| Formula | Space group | Method | Result |
|---|---|---|---|
| Mg3ZnO4 | No. 10 | DFT-PBE | unit cell volume (16 atoms) 156.2 Å³; volume per atom 9.759 Å³ |
| Li2BeSi | No. 194 | DFT (r2SCAN) | unit cell volume 111.4 Å³; number of formula units Z 2; volume per atom 13.93 Å³ |
| thio-LISICON Li4GeS4 | - | DFT (r2SCAN) | unit cell volume (36 atoms) 671.8 Å³ |
| hexagonal diamond (carbon) | - | r²SCAN+rVV10 | unit cell volume (4 atoms) 22.61 Å³; volume per atom 5.652 Å³ |
| CaCdO2 | P4/mmm | hybrid DFT (HSE06) | unit cell volume 53.45 Å³; number of formula units Z 1 |
| PtAgCu2 | No. 139 | DFT-PBEsol | unit cell volume 108.5 Å³; number of atoms in the cell 8 |
| Ho2S3 | R-3 | DFT (r2SCAN) | unit cell volume (hexagonal axes) 776.4 Å³; number of atoms in the cell 30 |
| SrPbAlNbO6 | No. 216 | DFT (LDA) | unit cell volume (40 atoms) 460.2 Å³ |
| CsCl-type MgLa | - | DFT-PBEsol | unit cell volume 59.68 Å³; number of atoms in the cell 2; volume per atom 29.84 Å³ |
| YAu3Zn2 | No. 59 | DFT (r2SCAN) | unit cell volume (Z = 4) 439.2 Å³ |
| Hf2RuRh | No. 123 | MACE-MPA-0 (machine-learned potential) | unit cell volume 69.10 Å³; number of formula units Z 1; volume per atom 17.28 Å³ |
| zircon-type terbium orthoarsenate | - | DFT (r2SCAN) | unit cell volume 317.3 Å³; number of atoms in the cell 24 |
| LaAlS3 | Pm-3m | DFT (r2SCAN) | unit cell volume (5 atoms) 101.2 Å³ |
| ZrTa | P-3m1 | PET-OMat-S (machine-learned potential) | unit cell volume 82.87 Å³; number of atoms in the cell 4 |
| La3AlS6 | No. 146 | DFT (r2SCAN) | unit cell volume (hexagonal axes) 765.9 Å³; number of formula units Z 3 |
| VNbS4 | No. 10 | PET-OMat-S (machine-learned potential) | unit cell volume 111.2 Å³; number of formula units Z 1 |